| Crystal | Symmetry | Theory | Remark | Ratio of bulk to shear moduli (K/G) | P-wave velocity VP [km s⁻¹] | Transverse sound velocity [km s⁻¹] | Debye velocity [km s⁻¹] | θD [K] | Minimum lattice contribution to the thermal conductivity [W/m·K] |
|---|---|---|---|---|---|---|---|---|---|
| Fe17Mn12 | No. 217 | r2SCAN | metallic, and in good metals electrons carry most of the heat | 1.86 | 5.15 | 2.88 | 3.21 | 413 | 1.1 |
| Sc2CoSn6 | Cmmm | r2SCAN | metallic, and in good metals electrons carry most of the heat | 1.71 | 4.32 | 2.47 | 2.75 | 291 | 0.65 |
| ordered Ba0.5Ca1.5Au | No. 12 | r2SCAN | metallic, and in good metals electrons carry most of the heat | 2.32 | 2.61 | 1.37 | 1.53 | 141 | 0.28 |
| Ruddlesden–Popper Mn2LaSr2O7 | - | r2SCAN+U | metallic, and in good metals electrons carry most of the heat | 1.75 | 6.75 | 3.84 | 4.27 | 548 | 1.5 |
| Zn5Pt2Y | No. 71 | r2SCAN | metallic, and in good metals electrons carry most of the heat | 3.58 | 3.80 | 1.71 | 1.93 | 223 | 0.60 |
| olivine-type calcium orthogermanate | - | r2SCAN | - | 1.94 | 6.64 | 3.67 | 4.09 | 500 | 1.3 |
| AlZn2Ir5B2 | No. 127 | r2SCAN | metallic, and in good metals electrons carry most of the heat | 2.28 | 5.18 | 2.72 | 3.04 | 390 | 1.1 |
| FeLa2B10 | No. 55 | r2SCAN | metallic, and in good metals electrons carry most of the heat | 1.15 | 8.59 | 5.45 | 6.00 | 815 | 2.3 |
| ordered Ba0.5Sr0.5F2 | No. 166 | r2SCAN | - | 2.34 | 4.76 | 2.48 | 2.78 | 316 | 0.79 |
| RhY6P2S3 | No. 12 | r2SCAN | metallic, and in good metals electrons carry most of the heat | 1.67 | 5.67 | 3.27 | 3.63 | 384 | 0.86 |
| InPt4PdGe | No. 123 | r2SCAN | metallic, and in good metals electrons carry most of the heat | 2.99 | 4.31 | 2.08 | 2.33 | 274 | 0.73 |
| Sn4InZn3Sr2 | No. 115 | r2SCAN | metallic, and in good metals electrons carry most of the heat | 3.44 | 3.35 | 1.53 | 1.73 | 174 | 0.41 |
| Sn2ZnBaF8 | No. 2 | r2SCAN+rVV10 | - | 2.73 | 3.08 | 1.53 | 1.71 | 205 | 0.55 |
| platinum(II) sulfate | No. 72 | r2SCAN+rVV10 | - | 2.04 | 4.05 | 2.20 | 2.46 | 317 | 0.88 |
| GaPd4Mn2Sb | No. 166 | r2SCAN | metallic, and in good metals electrons carry most of the heat | 5.87 | 4.17 | 1.55 | 1.76 | 210 | 0.65 |
| Nb2PdO6 | No. 15 | r2SCAN | - | 2.95 | 5.79 | 2.80 | 3.14 | 397 | 1.1 |
| AsSeS | No. 4 | r2SCAN+rVV10 | - | 2.54 | 2.25 | 1.14 | 1.28 | 128 | 0.28 |
| SnHgS | No. 11 | r2SCAN+rVV10 | - | 2.64 | 2.14 | 1.07 | 1.20 | 119 | 0.26 |
| La2MnAlO6 | P4/mmm | r2SCAN+U | metallic, and in good metals electrons carry most of the heat | 1.82 | 7.21 | 4.06 | 4.51 | 597 | 1.7 |
| Sn4IrNiCa2 | No. 38 | r2SCAN | metallic, and in good metals electrons carry most of the heat | 1.89 | 4.03 | 2.24 | 2.50 | 266 | 0.60 |
| Zn5Rb2As4 | No. 63 | r2SCAN | - | 1.59 | 4.13 | 2.41 | 2.68 | 284 | 0.63 |
| VTaInO6 | No. 15 | r2SCAN+U | - | 2.22 | 6.39 | 3.39 | 3.79 | 500 | 1.4 |
| RuNb2Hf2 | No. 139 | r2SCAN | metallic, and in good metals electrons carry most of the heat | 2.59 | 4.59 | 2.32 | 2.60 | 294 | 0.74 |
| ScY2As2 | No. 127 | r2SCAN | metallic, and in good metals electrons carry most of the heat | 1.61 | 5.28 | 3.08 | 3.41 | 359 | 0.79 |